formula & space group & functional & result \\
\hline
Bi$_2$Br$_3$CuO$_2$ & No. 63 & vdW-DF3-opt2 & net moment 0.00 μB/atom \\
GaAs, doped with 10^19.91 cm⁻³ Be, grown at 520 °C with anion share 0.6 & - & r²SCAN & log10 of the holes per cm³ 19.91; acceptor level 0.0202 eV; log10 of the compensating charge per cm³ 12.54; supersaturation -0.201 eV \\
BCl$_4$K & No. 9 & PBE & density 1.80 g/cm³; energy above competing phases -34 meV/atom; cohesive energy 3.51 eV/atom \\
NaWF6 & C2/m & r²SCAN+U & volume 16.7 Å³/atom \\